Formula, Space group, Case, Theory, Remark, Result
melt-quenched amorphous In₀.₅₆Si₀.₂₆Ga₀.₁W₀.₀₈O₁.₇₅, -, -, r2SCAN with HSE06's shift, a learned potential made the glass, calculated Tauc gap 3.589 eV; refractive index at 633 nm 1.878
TlBa₂SbO₆, #87, under 8 GPa, r²SCAN, -, lowest optical phonon at the zone centre (negative if imaginary) 54.50 cm⁻¹